DFT results

Ge<sub>3</sub>S<sub>2</sub>Se<sub>4</sub> (space group P3m1, #156) by rVV10 => volume per atom 22.6 Å^3/atom